Simulation summary

Task: estimate the GFN1-xTB (tight binding) result for TaNbW2S8 in Cmmm.
Answer: unit-cell volume 453.3 Å³ and number of formula units Z 2

Task: estimate the r2SCAN result for CO2 in P6422.
Answer: unit cell volume (9 atoms) 72.67 Å³

Task: estimate the BEEF-vdW result for RuTiCN in Amm2.
Answer: volume of the conventional unit cell (16 atoms) 160.8 Å³

Q: What does PBEsol give for YCrO4 in I41/a?
A: The volume of the unit cell (Z = 4) is 277.0 Å³.

Q: What does LDA give for CsRbAs2F8 in C2?
A: The conventional cell volume (24 atoms) is 433.6 Å³ and the volume per atom is 18.07 Å³.

Q: What does PBE+D3(BJ) give for BiSbSe3 in Cm?
A: The cell volume V (30 atoms) is 818.2 Å³.

Q: What does HSE06 give for Ca2Cu5Co4AuGe4O24 in P222?
A: The cell volume is 370.4 Å³ and the number of formula units Z is 1.

Q: What does r2SCAN+rVV10 give for AgMgGaTe3 in C2221?
A: The volume of the unit cell (Z = 4) is 749.3 Å³.

Q: What does PET-OMAD-S (machine-learned potential) give for Ti6Zn2AlIn3 in I4mm?
A: The cell volume is 402.5 Å³ and the number of formula units Z is 2.

Task: estimate the r2SCAN result for LaZrNi2Ge2 in P-3m1.
Answer: unit cell volume 110.3 Å³, number of atoms in the cell 6 and volume per atom 18.38 Å³

Task: estimate the SevenNet-l3i5 (machine-learned potential) result for Ru2Ni6GeSi3 in Pm.
Answer: conventional cell volume (12 atoms) 143.8 Å³

Q: What does MACE-MPA-0 (machine-learned potential) give for Mo2CrMn in Fm-3m?
A: The unit-cell volume (16 atoms) is 216.0 Å³ and the volume per atom is 13.50 Å³.

Task: estimate the r2SCAN result for CuScP2Se6 in P-31c.
Answer: cell volume V 488.8 Å³ and number of formula units Z 2

Task: estimate the SevenNet-0 (machine-learned potential) result for PtCuAl3 in P3m1.
Answer: cell volume 78.51 Å³ and number of formula units Z 1

Task: estimate the PBE result for Sn3Si4Ge7 in Cm.
Answer: unit-cell volume (28 atoms) 709.4 Å³

Q: What does HSE06 give for rhombohedral BiFeO3 in R3c?
A: The volume of the conventional unit cell (hexagonal axes, Z = 6) is 376.6 Å³.